First-principles data

U3Cu3Sn4 (I-43d) by r2SCAN => volume of the unit cell (Z = 4) 888.8 Å³, volume per atom 22.22 Å³
Pt4AuIn (P21/m) by r2SCAN => volume of the unit cell (Z = 2) 195.1 Å³, volume per atom 16.26 Å³